Computed values

Fe5B2Si [I4/mcm] was studied in MACE-MPA-0 (machine-learned potential), where its conventional cell volume (32 atoms) equals 306.6 Å³.
cubic Nb6RhPd [Pm-3] was studied in r2SCAN+rVV10, where its conventional cell volume equals 136.3 Å³ and its number of atoms in the cell equals 8.